Q: What does DFT-r2SCAN give for KMgP3O9 (R3)?
A: The unit cell volume (hexagonal axes) is 629.2 Å³ and the number of atoms in the cell is 42.

Task: estimate the rev-vdW-DF2 result for cubic SiF₄ (I-43m) (remark: doubtful: two programs disagree under rev-vdW-DF2).
Answer: volume of the conventional unit cell 158.4 Å³ and number of formula units Z 2

Task: estimate the PET-MAD-S 1.6 (machine-learned potential) result for tetragonal Sc₂AlN₃ (I4/mmm).
Answer: unit cell volume 124.8 Å³ and number of formula units Z 2

Task: estimate the r2SCAN+rVV10 result for Sr2Mn2OS2F2 (I4/mmm).
Answer: cell volume 298.9 Å³ and number of atoms in the cell 18

Q: What does DFT-HSE06 give for triclinic EuSeO₃ (P-1)?
A: The cell volume V (10 atoms) is 183.8 Å³.

Q: What does DFT-r2SCAN give for HgPb5Sn2 (P4/mmm)?
A: The cell volume is 235.6 Å³ and the number of atoms in the cell is 8.

Task: estimate the DFT (LDA) result for orthorhombic NaKTl₂Br₄ (Cmmm).
Answer: unit cell volume (16 atoms) 508.0 Å³

Task: estimate the DFT-r2SCAN result for tetragonal Ni₃CdZn₂ (P4/mmm).
Answer: conventional cell volume 151.1 Å³ and number of formula units Z 2

Task: estimate the r2SCAN+rVV10 result for monoclinic C₉H₁₀BrNO (Cc).
Answer: unit cell volume (Z = 4) 893.2 Å³

Task: estimate the DFT-r2SCAN result for rhombohedral EuMo₆S₈ (R-3).
Answer: volume of the conventional unit cell (hexagonal axes) 848.7 Å³ and number of formula units Z 3

Task: estimate the DFT-PBEsol result for orthorhombic MgZnSSe (I2₁2₁2₁).
Answer: conventional cell volume 359.5 Å³ and number of atoms in the cell 16

Task: estimate the DFT-r2SCAN result for palmierite-type K₂Sr(SO₄)₂.
Answer: unit-cell volume (hexagonal axes, 39 atoms) 537.0 Å³

Q: What does SevenNet-l3i5 (machine-learned potential) give for orthorhombic TiMo₅ (Cmmm)?
A: The unit cell volume (12 atoms) is 190.3 Å³.

Q: What does PBE+D3(BJ) give for trigonal TaW₂MoS₈ (P3m1)?
A: The unit-cell volume is 212.3 Å³, the number of formula units Z is 1 and the volume per atom is 17.69 Å³.

Q: What does DFT-HSE06 give for monoclinic Pb₃Zn₃S₂Se₄ (Cm)?
A: The cell volume V is 695.5 Å³ and the number of formula units Z is 2.

Q: What does DFT-r2SCAN give for tetragonal FeNi₈ (I4/mmm)?
A: The cell volume V (18 atoms) is 191.2 Å³.

Task: estimate the r2SCAN+rVV10 result for hexagonal WSSe (P-6m2).
Answer: unit cell volume (6 atoms) 116.0 Å³

Q: What does TM give for tetragonal Mg₂Ru₂P (P4/mbm)?
A: The unit cell volume is 155.3 Å³ and the number of formula units Z is 2.

Q: What does r2SCAN+rVV10 give for tetragonal Mg₉Ni₄Cu₅Sb₉ (I-4m2)?
A: The volume of the unit cell (Z = 2) is 1015 Å³.

Q: What does DFT-r2SCAN give for orthorhombic SiGe (Imm2)?
A: The volume of the conventional unit cell is 341.4 Å³ and the number of formula units Z is 8.

Q: What does DFT-r2SCAN give for pyrite-type RuO₂?
A: The volume of the conventional unit cell is 114.0 Å³ and the number of formula units Z is 4.

Q: What does PET-OMat-S (machine-learned potential) give for orthorhombic Y₂Ni₂Zn (Immm)?
A: The cell volume V (Z = 2) is 185.3 Å³.

Q: What does DFT-PBEsol give for monoclinic LiAlSiGeO₆ (P2)?
A: The volume of the conventional unit cell is 139.9 Å³ and the number of formula units Z is 1.

Task: estimate the r2SCAN+rVV10 result for cubic Nb₆SnTe (Pm-3).
Answer: unit cell volume (Z = 1) 146.2 Å³ and volume per atom 18.28 Å³